Simulation summary

Q: What does r²SCAN give for Al14 O33 Sr12 (I-4)?
A: The volume of the unit cell (118 atoms) is 1869 Å³ and the volume per atom is 15.84 Å³.

Task: estimate the OFR2 result for PbBi2S4 (Pnma).
Answer: volume of the unit cell (Z = 4) 689.1 Å³